HSE06 + spin-orbit coupling gives holes in SiAs2Te4 [R-3m] a Seebeck coefficient at 300 K (doping 1e+20 per cm³) of 113 μV/K and a Seebeck coefficient at 300 K (doping 1e+21 per cm³) of 37 μV/K.

r2SCAN + spin-orbit coupling predicts that hole transport in Ag2GeTe3 [Cmc21] (remark: The undoped crystal's own electrons and holes change the coefficient by 10 μV/K or more up to 10¹⁸ per cm³ at 300 K, up to 10¹⁹ at 600 K and up to 10²⁰ at 900 K, and the second set's often at heavier doping and lower temperature too. Those values, of which some even have their sign reversed, hang on the gap, and on giving electrons and holes the same relaxation time. r2SCAN usually makes a gap too narrow. HSE06 gives these bands a gap of 0.44 eV) has a Seebeck coefficient at 300 K (doping 1e+18 per cm³) of 277 μV/K, a Seebeck coefficient at 300 K (doping 1e+19 per cm³) of 204 μV/K, a Seebeck coefficient at 300 K (doping 1e+20 per cm³) of 97 μV/K and a Seebeck coefficient at 300 K (doping 1e+21 per cm³) of 39 μV/K.

HSE06 + spin-orbit coupling gives hole transport in Pt2TeSe3 [C2/m] a Seebeck coefficient at 300 K (doping 1e+18 per cm³) of 523 μV/K, a Seebeck coefficient at 300 K (doping 1e+19 per cm³) of 361 μV/K, a Seebeck coefficient at 300 K (doping 1e+20 per cm³) of 168 μV/K and a Seebeck coefficient at 300 K (doping 1e+21 per cm³) of 24 μV/K.

HSE06 + spin-orbit coupling gives hole transport in Ba5SrO6 [C2/m] a Seebeck coefficient at 300 K (doping 1e+18 per cm³) of 667 μV/K, a Seebeck coefficient at 300 K (doping 1e+19 per cm³) of 470 μV/K, a Seebeck coefficient at 300 K (doping 1e+20 per cm³) of 283 μV/K and a Seebeck coefficient at 300 K (doping 1e+21 per cm³) of 130 μV/K.

HSE06 + spin-orbit coupling predicts that conduction electrons in Ca6Te5Se [C2/m] has a Seebeck coefficient at 300 K (doping 1e+18 per cm³) of -480 μV/K, a Seebeck coefficient at 300 K (doping 1e+19 per cm³) of -285 μV/K, a Seebeck coefficient at 300 K (doping 1e+20 per cm³) of -114 μV/K and a Seebeck coefficient at 300 K (doping 1e+21 per cm³) of -25 μV/K.

r2SCAN + spin-orbit coupling gives electrons in HfSiTe [P4/nmm] (remark: The undoped crystal's own electrons and holes change the coefficient by 10 μV/K or more up to 10²¹ per cm³ at 300 K, up to 10²¹ at 600 K and up to 10²¹ at 900 K, and the second set's often at heavier doping and lower temperature too. Those values hang on the overlap, and on giving electrons and holes the same relaxation time. r2SCAN can close a real gap. HSE06 gives these bands no gap) a Seebeck coefficient at 300 K (doping 1e+18 per cm³) of -2 μV/K, a Seebeck coefficient at 300 K (doping 1e+19 per cm³) of -2 μV/K and a Seebeck coefficient at 300 K (doping 1e+21 per cm³) of 0 μV/K.

HSE06 + spin-orbit coupling predicts that conduction electrons in BaAlSiH [P3m1] has a Seebeck coefficient at 300 K (doping 1e+18 per cm³) of -546 μV/K, a Seebeck coefficient at 300 K (doping 1e+19 per cm³) of -348 μV/K, a Seebeck coefficient at 300 K (doping 1e+20 per cm³) of -157 μV/K and a Seebeck coefficient at 300 K (doping 1e+21 per cm³) of -34 μV/K.

r2SCAN + spin-orbit coupling gives hole transport in Y4TiO4Se4 [C2/m] (remark: The undoped crystal's own electrons and holes change the coefficient by 10 μV/K or more up to 10¹⁸ per cm³ at 600 K and up to 10²⁰ at 900 K, and the second set's often at heavier doping and lower temperature too. Those values, of which some even have their sign reversed, hang on the gap, and on giving electrons and holes the same relaxation time. r2SCAN usually makes a gap too narrow. HSE06 gives these bands a gap of 1.18 eV) a Seebeck coefficient at 300 K (doping 1e+18 per cm³) of 581 μV/K, a Seebeck coefficient at 300 K (doping 1e+19 per cm³) of 384 μV/K, a Seebeck coefficient at 300 K (doping 1e+20 per cm³) of 204 μV/K and a Seebeck coefficient at 300 K (doping 1e+21 per cm³) of 90 μV/K.